Computed values

| Crystal | Symmetry | Theory | Highest Br NQR frequency [MHz] |
|---|---|---|---|
| Fr2NaSbBr6 | Fm-3m | r²SCAN+rVV10 | 89.1 |